Computed values

r2SCAN+U run on MgTi2Si4O12 [P1] finished: second-order elastic constant C44 = 48.1 GPa, second-order elastic constant C55 = 66.7 GPa, second-order elastic constant C66 = 60.6 GPa, second-order elastic constant C14 = 4.9 GPa, second-order elastic constant C15 = -15.9 GPa, second-order elastic constant C16 = -7.0 GPa
DFT (r2SCAN) run on Bi2ScRhO6 [P21/c] finished: second-order elastic constant C44 = 77.3 GPa, second-order elastic constant C55 = 61.8 GPa, second-order elastic constant C66 = 86.2 GPa, second-order elastic constant C15 = -6.4 GPa, second-order elastic constant C25 = -5.1 GPa, second-order elastic constant C35 = 10.2 GPa
DFT (r2SCAN) run on AuGeS [Pmn21] finished: second-order elastic constant C11 = 110 GPa, second-order elastic constant C12 = 69.4 GPa, second-order elastic constant C13 = 66.1 GPa, second-order elastic constant C22 = 117 GPa, second-order elastic constant C23 = 74.9 GPa, second-order elastic constant C33 = 149 GPa
r2SCAN+rVV10 run on Tl2MnGeTe4 [I-42m] finished: second-order elastic constant C11 = 40.4 GPa, second-order elastic constant C12 = 19.1 GPa, second-order elastic constant C13 = 18.3 GPa, second-order elastic constant C33 = 60.4 GPa, second-order elastic constant C44 = 15.3 GPa, second-order elastic constant C66 = 13.1 GPa
DFT (r2SCAN) run on YSc2Cu4Ge2Si2 [Immm] finished: second-order elastic constant C11 = 231 GPa, second-order elastic constant C12 = 79.0 GPa, second-order elastic constant C13 = 52.8 GPa, second-order elastic constant C22 = 219 GPa, second-order elastic constant C23 = 62.3 GPa, second-order elastic constant C33 = 235 GPa
r2SCAN+rVV10 run on C3H5NO3 [P21/c] finished: second-order elastic constant C46 = -0.4 GPa
DFT (r2SCAN) run on ordered Mg0.2Zn0.8Ga [C2/m] (remark: elastically unstable) finished: second-order elastic constant C11 = 92.0 GPa, second-order elastic constant C12 = 36.1 GPa, second-order elastic constant C13 = 49.8 GPa, second-order elastic constant C22 = 102 GPa, second-order elastic constant C23 = 58.6 GPa, second-order elastic constant C33 = 99.3 GPa
DFT (r2SCAN) run on La2Rh4Ga3Sn [P-4m2] finished: second-order elastic constant C11 = 156 GPa, second-order elastic constant C12 = 108 GPa, second-order elastic constant C13 = 102 GPa, second-order elastic constant C33 = 178 GPa, second-order elastic constant C44 = 27.5 GPa, second-order elastic constant C66 = 32.0 GPa
DFT (r2SCAN) run on PdGaF6 [P-1] finished: second-order elastic constant C45 = -4.7 GPa, second-order elastic constant C46 = 11.2 GPa, second-order elastic constant C56 = 25.4 GPa
r2SCAN+rVV10 run on Al2GeTe [I-42d] finished: second-order elastic constant C11 = 86.2 GPa, second-order elastic constant C12 = 42.8 GPa, second-order elastic constant C13 = 42.1 GPa, second-order elastic constant C33 = 89.8 GPa, second-order elastic constant C44 = 41.4 GPa, second-order elastic constant C66 = 42.1 GPa
DFT (r2SCAN) run on Sr2AgF6 [Cmce] finished: second-order elastic constant C11 = 123 GPa, second-order elastic constant C12 = 48.6 GPa, second-order elastic constant C13 = 48.6 GPa, second-order elastic constant C22 = 101 GPa, second-order elastic constant C23 = 47.0 GPa, second-order elastic constant C33 = 102 GPa
DFT (r2SCAN) run on FeNi6Pd2 [C2/m] finished: second-order elastic constant C11 = 270 GPa, second-order elastic constant C12 = 169 GPa, second-order elastic constant C13 = 160 GPa, second-order elastic constant C22 = 270 GPa, second-order elastic constant C23 = 172 GPa, second-order elastic constant C33 = 281 GPa
r2SCAN+rVV10 run on Rb4P2Se9 [C2/c] finished: second-order elastic constant C46 = -1.2 GPa
r2SCAN+U run on CaYFe2O6 [Pmn21] finished: second-order elastic constant C11 = 308 GPa, second-order elastic constant C12 = 110 GPa, second-order elastic constant C13 = 114 GPa, second-order elastic constant C22 = 250 GPa, second-order elastic constant C23 = 119 GPa, second-order elastic constant C33 = 274 GPa
DFT (r2SCAN) run on Co2Rh2Ir3 [C2/m] finished: second-order elastic constant C46 = -32.1 GPa
DFT (r2SCAN) run on Sr2Cu2ZrSe5 [C2/m] finished: second-order elastic constant C46 = 6.4 GPa
DFT (r2SCAN) run on Y3PdCu2 [P4/mmm] finished: second-order elastic constant C11 = 131 GPa, second-order elastic constant C12 = 57.4 GPa, second-order elastic constant C13 = 56.9 GPa, second-order elastic constant C33 = 127 GPa, second-order elastic constant C44 = 34.4 GPa, second-order elastic constant C66 = 37.0 GPa
r2SCAN+rVV10 run on K2AuAsS4 [P21/m] finished: second-order elastic constant C46 = 1.0 GPa
r2SCAN+U run on BaCaCoF6 [P-31c] finished: second-order elastic constant C11 = 89.4 GPa, second-order elastic constant C12 = 53.8 GPa, second-order elastic constant C13 = 49.1 GPa, second-order elastic constant C33 = 63.2 GPa, second-order elastic constant C44 = 31.0 GPa, second-order elastic constant C15 = 9.4 GPa
DFT (r2SCAN) run on Zn3Sn [P-1] finished: second-order elastic constant C11 = 120 GPa, second-order elastic constant C12 = 41.2 GPa, second-order elastic constant C13 = 40.1 GPa, second-order elastic constant C22 = 114 GPa, second-order elastic constant C23 = 38.9 GPa, second-order elastic constant C33 = 70.2 GPa
DFT (r2SCAN) run on Y4GeSe2S [P2/m] finished: second-order elastic constant C46 = 21.4 GPa
DFT (r2SCAN) run on Fe3NiP8 [P2/m] finished: second-order elastic constant C44 = 105 GPa, second-order elastic constant C55 = 187 GPa, second-order elastic constant C66 = 189 GPa, second-order elastic constant C15 = -3.0 GPa, second-order elastic constant C25 = -4.7 GPa, second-order elastic constant C35 = 0.3 GPa
r2SCAN+rVV10 run on BaB2Te2S6 [P-1] finished: second-order elastic constant C24 = 1.1 GPa, second-order elastic constant C25 = 1.8 GPa, second-order elastic constant C26 = -2.6 GPa, second-order elastic constant C34 = -11.2 GPa, second-order elastic constant C35 = 4.3 GPa, second-order elastic constant C36 = 2.6 GPa
r2SCAN+U and HSE06 run on Li3FeF6 [Pna21] finished: second-order elastic constant C44 = 38.4 GPa, second-order elastic constant C55 = 27.9 GPa, second-order elastic constant C66 = 31.2 GPa
DFT (r2SCAN) run on AuPO4 [C2/c] finished: second-order elastic constant C46 = 2.0 GPa
DFT (r2SCAN) run on Ca2LaNbO6 [Pc] finished: second-order elastic constant C44 = 74.1 GPa, second-order elastic constant C55 = 63.5 GPa, second-order elastic constant C66 = 67.5 GPa, second-order elastic constant C15 = 0.4 GPa, second-order elastic constant C25 = -16.4 GPa, second-order elastic constant C35 = 16.7 GPa
DFT (r2SCAN) run on RhAs2O6 [C2/m] finished: second-order elastic constant C44 = 63.3 GPa, second-order elastic constant C55 = 71.4 GPa, second-order elastic constant C66 = 106 GPa, second-order elastic constant C15 = 9.3 GPa, second-order elastic constant C25 = 23.4 GPa, second-order elastic constant C35 = 39.2 GPa
DFT (r2SCAN) run on Ba4Lu6O13 [Iba2] finished: second-order elastic constant C11 = 195 GPa, second-order elastic constant C12 = 71.3 GPa, second-order elastic constant C13 = 59.1 GPa, second-order elastic constant C22 = 181 GPa, second-order elastic constant C23 = 69.1 GPa, second-order elastic constant C33 = 190 GPa
r2SCAN+rVV10 run on K2MnS2 [Ibam] finished: second-order elastic constant C44 = 7.3 GPa, second-order elastic constant C55 = 16.6 GPa, second-order elastic constant C66 = 9.2 GPa
DFT (r2SCAN) run on ErMo6S8 [R-3] finished: second-order elastic constant C15 = 5.5 GPa
r2SCAN+rVV10 run on TlHoTe2 [R-3m] finished: second-order elastic constant C11 = 66.6 GPa, second-order elastic constant C12 = 17.6 GPa, second-order elastic constant C13 = 25.8 GPa, second-order elastic constant C33 = 60.2 GPa, second-order elastic constant C44 = 30.3 GPa, second-order elastic constant C14 = 13.1 GPa
DFT (r2SCAN) run on AgIn(SeO4)2 [C2/m] finished: second-order elastic constant C11 = 60.7 GPa, second-order elastic constant C12 = 33.9 GPa, second-order elastic constant C13 = 24.1 GPa, second-order elastic constant C22 = 136 GPa, second-order elastic constant C23 = 43.3 GPa, second-order elastic constant C33 = 57.5 GPa